Formula	Symmetry	Functional	Result
Cs4PuF7	C2/m	r2SCAN+U	magnitude of ms(Pu) with SOC 4.20 Bohr magnetons; net spin moment μS from a spin-orbit calculation 4.86 μB per formula unit
Ra2CuTeO6	I4/mmm	HSE06	calculated energy gap 2.71 eV